DFT results

[HSE06+D3] dibismuth trimolybdenum dodecaoxide (P2_1/c) (remark: D3 may have made this false): conventional cell volume = 939.1 Å³, number of atoms in the cell = 68, volume per atom = 13.81 Å³